| Compound | Space group | System | Theory | Remark | Result |
|---|---|---|---|---|---|
| TiBi2O5 | Cmc2_1, #36 | - | DFT-HSE06 | - | calculated direct gap Eg^dir 3.88 eV |
| PdCaO3 | Cmcm, #63 | - | DFT-HSE06 | - | calculated maximum bandgap in the neighbourhood of the Fermi energy 2.484 eV; calculated energy gap between occupied and unoccupied states 2.484 eV |
| VAlCa2O6 | C2/m, #12 | - | DFT-r2SCAN | - | energy separation between the two highest valence bands 0.16 eV |
| NiKO6I | P312, #149 | uniaxially strained by +2.4% along [0001] | DFT-r2SCAN | - | calculated lowest direct band-gap energy E_dir 1.711 eV |
| Mg3BeSeTe3 | Cm, #8 | - | DFT-r2SCAN | - | lowest zone-center optical phonon frequency (negative if imaginary) 42.03 1/cm; average electronic part of the relative permittivity 5.301; isotropically averaged refractive index n(λ → ∞) 2.302 |
| Al4Ba3O9 | P-1, #2 | potassium substitutional on barium (KBa), Wyck. 2i, x/a = 0.3, y/b = 0.22, z/c = 0.46 | DD-RSH-CAM | further charges may be stable | transition level ε(0/1-) measured from the VBM 2.73 eV; transition level ε(0/1-) measured down from the CBM 4.74 eV |
| Zn2IrMgLa | Imm2, #44 | - | DFT-r2SCAN | - | electric field gradient Vzz at La 8.94 ×10²¹ V/m²; η of the EFG at La 0.22; magnitude of e²qQ/h at the La site 44.5 MHz; position of the highest-frequency peak in the lanthanum NQR spectrum 9.50 MHz; electric field gradient Vzz at Mg 0.78 ×10²¹ V/m²; η of the EFG at Mg 0.55 |
| BaAu5 | P6/mmm | (11-21) surface, ending in half a plane of Au over BaAu4 | DFT-r2SCAN | - | surface formation energy 0.7 J m-2 |
| hexagonal La2O3 | P-3m1 | Y on La's site next to Y on La's site | PBE0 | - | transition level ε(1+/0) measured from the VBM 0.95 eV |
| CrWB2 | I4_1md, #109 | - | DFT-r2SCAN | - | average volume per atom 9 A^3/atom |
| ZrWS2Se2 | P3m1, #156 | biaxial ε∥ = +0.8%, (0001) plane | GFN1-xTB (tight binding) | doubtful: it relaxed to a cell whose proportions differ from the given one's by over 8% | lowest zone-center optical phonon frequency (negative if imaginary) 20.13 1/cm |
| gallium monoxide | Pbca, #61 | - | an independent-particle absorption spectrum (r2SCAN, shifted to HSE06's gap) | - | calculated optical absorption edge minus bandgap 0.02 eV; birefringence (λ = 589 nm) 0.180; real part of the complex refractive index at 589 nm 2.06 |
| Ru5Si3(110) [Pbam]/SrHg(110) [Pm-3m] stack | - | - | r2SCAN+rVV10 | - | separation work 2.72 J m-2; shortest film–substrate distance 2.76 Å; work function of Ru5Si3 minus that of SrHg 1.92 eV |
| Ti5Ba2O9 | Pmm2, #25 | - | DFT-HSE06 | - | largest unsigned sphere-projected magnetic moment among titanium sites 0.64 Bohr magnetons |
| MgTiO3(01-12) [R-3] deposited on Rb3AuO(110) [Pm-3m] | - | - | r2SCAN+rVV10 with HSE06 band edges | - | valence band offset Ev(MgTiO3) − Ev(Rb3AuO) -3.11 eV; conduction band offset Ec(MgTiO3) − Ec(Rb3AuO) 1.18 eV |
| AgAsO3 | C2/m, #12 | - | DFT-PBEsol | - | lowest zone-center optical phonon frequency (negative if imaginary) 56.87 1/cm |